{"formula": "MgCd4S2Se3", "sg": "Imm2", "xc": "DFT-PBEsol", "cell volume V [Å³]": 525.3, "number of formula units Z": 2}
{"formula": "Cd₂SSe", "sg": "Cm", "xc": "DFT-PBEsol", "unit cell volume [Å³]": 210.2, "number of formula units Z": 2}